Calculated properties

[PET-OMat-S+D3(BJ) (machine-learned potential)] PbZnNCl (space group P3m1, #156): unit cell volume (4 atoms) = 89.79 Å³, volume per atom = 22.45 Å³
[SevenNet-l3i5 (machine-learned potential)] LaGaO3 (space group C2/m, #12): unit cell volume (Z = 4) = 306.4 Å³
[r2SCAN+rVV10] C31H32BrN3O3 (space group P1, #1): unit cell volume = 650.3 Å³, number of atoms in the cell = 70
[r2SCAN+rVV10] Th2COCl2 (space group P-4m2, #115): conventional cell volume = 117.4 Å³, number of atoms in the cell = 6
[GGA-PBEsol] Ga3AlPSb3 (space group R3m): unit cell volume (hexagonal axes) = 636.5 Å³, number of formula units Z = 3, volume per atom = 26.52 Å³
[GGA-PBEsol] K2AgSb (space group Cmcm, #63): unit cell volume = 529.7 Å³, number of atoms in the cell = 16, volume per atom = 33.10 Å³
[vdW-DF3-opt2] C15 RbBi2: unit cell volume = 872.4 Å³, number of formula units Z = 8, volume per atom = 36.35 Å³
[r²SCAN] Fe5Pt3N (space group I-4m2, #119): unit cell volume = 226.6 Å³, number of atoms in the cell = 18, volume per atom = 12.59 Å³
[DFT-LDA] Nb3WO6 (space group R3, #146): cell volume V (hexagonal axes, 30 atoms) = 327.4 Å³
[BEEF-vdW] C11b Ti2Pd: unit cell volume = 97.71 Å³, number of atoms in the cell = 6
[SCAN] CaIn2S4 (space group Cccm, #66): volume of the conventional unit cell (28 atoms) = 690.2 Å³
[r²SCAN] PrCd3P3 (space group P6_3/mmc, #194): volume of the conventional unit cell (14 atoms) = 337.3 Å³
[PET-MAD-S 1.6 (machine-learned potential)] In3Si6N11 (space group P4bm, #100): unit cell volume = 461.9 Å³, number of atoms in the cell = 40
[SevenNet-l3i5 (machine-learned potential)] SrHfSb (space group I4/mmm, #139): cell volume (12 atoms) = 351.3 Å³
[PET-OMat-S (machine-learned potential)] MgTe (space group F-43m): conventional cell volume = 276.4 Å³, number of formula units Z = 4
[vdW-DF2] MgGe2 (space group R-3m): volume of the unit cell (hexagonal axes) = 217.4 Å³, number of atoms in the cell = 9
[r2SCAN+U] NaMnO2 (space group Cm, #8): cell volume V = 87.60 Å³, number of formula units Z = 2
[r²SCAN] Sr3Pd15Bi2 (space group P4/mmm, #123): volume of the conventional unit cell (20 atoms) = 360.8 Å³, volume per atom = 18.04 Å³
[r²SCAN] Ti16B31C (space group P-6m2, #187): volume of the unit cell (Z = 1) = 406.6 Å³, volume per atom = 8.470 Å³
[vdW-DF2] Ir4As4TeSe3 (space group R3, #146): volume of the conventional unit cell (hexagonal axes) = 748.3 Å³, number of formula units Z = 3, volume per atom = 20.79 Å³
[SevenNet-l3i5 (machine-learned potential)] MgLa2Co2 (space group Cmmm, #65): unit cell volume = 236.0 Å³, number of formula units Z = 2
[PET-OMat-S (machine-learned potential)] Ag6Cu3AlIn2 (space group C2/m, #12): conventional cell volume = 405.1 Å³, number of formula units Z = 2
[r²SCAN] KTaN2 (space group Pna21): cell volume (Z = 4) = 296.2 Å³
[r²SCAN] Ba2Ag3Zn2 (space group Cmcm): conventional cell volume (Z = 4) = 744.0 Å³, volume per atom = 26.57 Å³
[HSE] NaF3 (space group R-3m, #166): volume of the conventional unit cell (hexagonal axes) = 185.4 Å³, number of formula units Z = 3, volume per atom = 15.45 Å³
[r²SCAN] HfSiP2 (space group Pm, #6): volume of the conventional unit cell = 66.15 Å³, number of atoms in the cell = 4
[SCAN] GaInAsSb (space group R3m, #160): unit cell volume (hexagonal axes) = 339.5 Å³, number of formula units Z = 3
[r2SCAN0] BiNbO4 (space group Pnna): volume of the unit cell = 329.3 Å³, number of formula units Z = 4
[r²SCAN] TiCu3 (space group Pmmn): unit cell volume = 100.8 Å³, number of atoms in the cell = 8
[r²SCAN] ZrRuGa (space group Imma, #74): unit cell volume (Z = 4) = 197.5 Å³
[r²SCAN] Ta2TcB2 (space group P4/mbm, #127): unit cell volume (10 atoms) = 118.2 Å³, volume per atom = 11.82 Å³
[r²SCAN] Cs3K2LiBi2 (space group R-3m, #166): unit cell volume (hexagonal axes) = 1058 Å³, number of formula units Z = 3